Simulation summary

tetragonal InTaRu₂ (#123), ruthenium-99 Mössbauer spectra
functional: DFT-r2SCAN
Ru isomer shift relative to Ru metal: -0.42 mm/s
e²qQ for Ru: -0.24 mm/s
principal component of the electric field gradient at the ruthenium site: -3.13 ×10²¹ V/m²
η_Q(Ru): 0.36

In2S3 (R-3c), +0.5% biaxial strain in the (10-10) plane
functional: PET-MAD-S 1.6+D3(BJ) (machine-learned potential)
minimum optical phonon frequency ω_min at the Γ point (imaginary modes negative): 64.56 cm-1

Mg4Sn2S3Te3 (P3m1)
functional: DFT-PBEsol
mean atomic volume: 23.4 Å³ per atom

In₀.₀₆₂₅Al₀.₅Ga₀.₄₃₇₅Sb/InAs heterostructure grown on InAs(001)
functional: HSE06 + spin-orbit coupling
CBM of InAs relative to In₀.₀₆₂₅Al₀.₅Ga₀.₄₃₇₅Sb: -1.300 eV
VBM of In₀.₀₆₂₅Al₀.₅Ga₀.₄₃₇₅Sb relative to InAs: 0.449 eV
theoretical bandgap of In₀.₀₆₂₅Al₀.₅Ga₀.₄₃₇₅Sb: 1.151 eV
theoretical bandgap of InAs: 0.300 eV

tetragonal Rh₄Mg₃Y (#123)
functional: DFT-r2SCAN
mean Bader basin volume V_Bader of Y: 13.3 Å³
mean Bader basin volume V_Bader of Mg: 5.4 Å³
mean Bader basin volume V_Bader of Rh: 24.7 Å³

orthorhombic Al₃La₂Ge (#25)
functional: DFT-r2SCAN
ε″ (interband, 0.5 eV): 14
ε″ (interband, 0.75 eV): 7.9
ε″ (interband, 1 eV): 16
ε″ (interband, 1.25 eV): 31
ε″ (interband, 1.5 eV): 32
ε″ (interband, 2 eV): 16

hexagonal V₃C₂P (#194)
functional: DFT-r2SCAN
formation energy per atom: -0.66 eV atom⁻¹

hexagonal MoWSe₄ (#187), carriers: holes
functional: PBEsol, with HSE06's band energies
μ_h (best axis, full matrix elements): 1100 cm²/Vs
hole mobility μ_h in the ab plane: 1100 cm²/Vs
hole mobility μ_h along the tetragonal, trigonal or hexagonal c axis: 110 cm²/Vs
hole mobility weighted by the density-of-states effective mass to the power 3/2: 550 cm²/Vs
momentum relaxation time τ_m for holes: 240 fs
p-type Seebeck coefficient magnitude predicted by that model for 10¹⁸ carriers/cm³: 420 μV K⁻¹